Task: estimate the r²SCAN+rVV10 result for the francium cesium telluride Fr₂CsTe₂ [Pnma, #62].
Answer: unit-cell volume 1995 Å³ and number of formula units Z 8

Q: What does PET-MAD-S 1.6 (machine-learned potential) give for intermetallic TaRh [P2/m, #10]?
A: The unit-cell volume is 93.55 Å³ and the number of atoms in the cell is 6.

Task: estimate the vdW-DF-cx result for Ga₃N₂P [I4̄m2, #119].
Answer: unit-cell volume 167.9 Å³ and number of formula units Z 2

Task: estimate the WC result for intermetallic Pt₂CuZn [I4/mmm, #139].
Answer: unit-cell volume 109.1 Å³, number of atoms in the cell 8 and volume per atom 13.63 Å³

Q: What does rVV10 give for HfMnSe4 [C2/m]?
A: The unit-cell volume (Z = 2) is 284.2 Å³ and the volume per atom is 23.68 Å³.

Q: What does PBEsol give for the beryllium copper sulfide BeCu₃S₄ [P4̄3m, #215]?
A: The unit-cell volume (8 atoms) is 128.8 Å³.

Task: estimate the HSE06 result for the titanium tantalum vanadium germanide Ti₂TaVGe₂ [Immm, #71].
Answer: unit-cell volume (Z = 2) 189.2 Å³

Task: estimate the PBEsol result for KSe [P63/mmc].
Answer: unit-cell volume 262.8 Å³, number of atoms in the cell 8 and volume per atom 32.86 Å³

Task: estimate the r²SCAN+U result for Cs3Mn2F6 [I4/mmm].
Answer: unit-cell volume (22 atoms) 438.9 Å³

Q: What does PBEsol give for TaSbSe₅ [I4mm, #107]?
A: The unit-cell volume is 625.0 Å³ and the number of atoms in the cell is 14.

Task: estimate the LDA result for rocksalt lanthanum monotelluride.
Answer: unit-cell volume (Z = 4) 255.3 Å³ and volume per atom 31.91 Å³

Q: What does PBE give for GaYN2 [P-4m2]?
A: The unit-cell volume (4 atoms) is 59.81 Å³ and the volume per atom is 14.95 Å³.

Task: estimate the MACE-MPA-0 (machine-learned potential) result for Pd9SnPb2 [P-3m1].
Answer: unit-cell volume (Z = 1) 206.8 Å³

Task: estimate the r2SCAN result for Cd2Zn4S5Se [R3m].
Answer: unit-cell volume (hexagonal axes, Z = 3) 790.0 Å³

Task: estimate the r²SCAN+SOC result for intermetallic Ag₅Cu₂ [I4/mmm, #139].
Answer: unit-cell volume (Z = 2) 218.4 Å³

Task: estimate the PBE+D3(BJ) result for the potassium sodium chloride K₂NaCl₃ [I4/mmm, #139].
Answer: unit-cell volume (Z = 2) 335.4 Å³

Q: What does r2SCAN give for the lead chromium osmium oxide PbCrOsO₆ [P312, #149]?
A: The unit-cell volume (9 atoms) is 118.4 Å³.

Task: estimate the LDA result for the tantalum rhenium sulfide TaReS₄ [P6̄m2, #187].
Answer: unit-cell volume 103.7 Å³ and number of atoms in the cell 6

Q: What does MACE-MPA-0 (machine-learned potential) give for BaSrGe₂O₆ [Fm3̄m, #225]?
A: The unit-cell volume (40 atoms) is 481.5 Å³.

Task: estimate the PBE result for CsCl-type TaW.
Answer: unit-cell volume 34.11 Å³, number of formula units Z 1 and volume per atom 17.06 Å³

Q: What does PBEsol give for Cs₂RbCuWSeS₄ [P2₁/m, #11]?
A: The unit-cell volume is 665.6 Å³, the number of formula units Z is 2 and the volume per atom is 33.28 Å³.

Q: What does r2SCAN give for the copper niobium oxide CuNbO₄ [P1̄, #2]?
A: The unit-cell volume is 135.6 Å³, the number of atoms in the cell is 12 and the volume per atom is 11.30 Å³.

Task: estimate the MACE-MPA-0+D3(BJ) (machine-learned potential) result for BiSbO₄ (bismuth antimonate) [Cmc2₁, #36].
Answer: unit-cell volume (24 atoms) 322.2 Å³ and volume per atom 13.42 Å³

Q: What does r²SCAN+rVV10 give for K3SbS3 [P213]?
A: The unit-cell volume (Z = 4) is 826.8 Å³.